* CaPd2As2 (space group I4/mmm, #139): DFT-PBE unit cell volume 194.6 Å³, number of atoms in the cell 10
* CuPt-ordered Ga0.5Al0.5As: PET-OMAD-S+D3(BJ) (machine-learned potential) unit cell volume (hexagonal axes) 265.8 Å³, number of atoms in the cell 12, volume per atom 22.15 Å³
* NbRuPdCu (space group Pmmm, #47): DFT-HSE06 cell volume V 56.69 Å³, number of atoms in the cell 4
* VCoSi (space group Pnma): MACE-MPA-0 (machine-learned potential) conventional cell volume (Z = 4) 144.6 Å³, volume per atom 12.05 Å³
* W2IrNiCu2Al2 (space group P-4m2, #115): PET-OMat-S (machine-learned potential) (remark: doubtful: it relaxed to a cell whose proportions differ from the given one's by over 8%) unit cell volume 110.1 Å³, number of formula units Z 1
* LiBa2TiO6 (space group Fm-3m): WC (remark: doubtful) cell volume 527.0 Å³, number of formula units Z 4
* Y4S5 (space group I4/m): DFT-r2SCAN unit cell volume 418.1 Å³, number of formula units Z 2
* Pb2HfZrO6 (space group P4mm, #99): SevenNet-0 (machine-learned potential) cell volume 148.9 Å³, number of formula units Z 1
* ordered Cd0.5Zn0.5Te (space group I-42d, #122): PET-OMat-S (machine-learned potential) volume of the unit cell 524.1 Å³, number of atoms in the cell 16
* rocksalt silver bromide: DFT-PBEsol unit cell volume 182.7 Å³, number of atoms in the cell 8
* HfCr2N (space group Cmmm): SevenNet-l3i5 (machine-learned potential) unit-cell volume (Z = 2) 100.3 Å³
* CsZnAs3O6 (space group R3, #146): DFT-PBEsol unit-cell volume (hexagonal axes) 600.7 Å³, number of atoms in the cell 33, volume per atom 18.20 Å³